Calculated properties

Within r2SCAN meta-GGA, Ti2OsPt3Zn2 (R3m) is found to have a volumetric mass density of 14.20 g/cm³, a cohesive energy of the solid of 5.36 eV/atom and a D(EF) of 0.62 per eV per atom.

Within DFT (PBEsol), a two-dimensional crystal of monoclinic HfPtS2Se2 (Pm, No. 6) (1 layer) (remark: doubtful) is found to have a surface ionization potential (IP) of 5.7 eV.

rhombohedral TiNb8Ga (R3m, No. 160) was studied in r2SCAN meta-GGA, where its ω_log (r2SCAN) equals 14.1 meV, its intrinsic London penetration depth calculated with r²SCAN equals 89 nm, its clean-limit coherence length (r2SCAN) equals 14 nm, its spread of SC gap Δ(k) over the FS, r2SCAN equals 18 %, its r2SCAN product λ⟨ω²⟩ of EPC constant and mean square phonon frequency equals 310 meV² and its defect-free depairing current density jdp equals 91 MA/cm².

Within DFT (PBEsol), 2H-CuGaO2 is found to have a lowest ω_opt(Γ) (< 0 if imaginary) of 51.45 cm^-1, an orientation-averaged phonon thermal conductivity at room temperature of 26.53 W/m·K, a basal-plane (⊥ c) lattice thermal conductivity at room temperature of 20.26 W/m·K, a phonon thermal conductivity along the c-axis at room temperature of 39.08 W/m·K and an average lattice thermal conductivity of the isotopically pure crystal at room temperature of 27.02 W/m·K.

Within DFT (PBE), trigonal ordered Sc0.5In0.5N (P3m1, No. 156) is found to have a G_VRH of 48.11 GPa, a VRH Young's modulus of 128.4 GPa, an elastic stiffness c11 of 212.1 GPa, an elastic stiffness c12 of 110.1 GPa and an elastic stiffness c13 of 94.11 GPa.

Nd2CuO4-type La2PdO4 was studied in HSE06 hybrid DFT, where its theoretical band gap equals 0.6 eV.

AlB2-type TiB2 (P6/mmm) (+2% biaxial strain in the (0001) plane, other dimensions held) was studied in DFT (PBE), where its out-of-plane (c-axis) ρλ product equals 28.80 10⁻¹⁶ Ω m², its elastic strain energy equals 14.48 meV/atom and its mean biaxial stress (tension positive) equals 13.16 GPa.

Within r2SCAN+rVV10, orthorhombic CsThBrCl3F (Pnma, No. 62) is found to have a volumetric mass density of 3.73 g/cm³ and a cohesive energy of the solid of 4.66 eV/atom.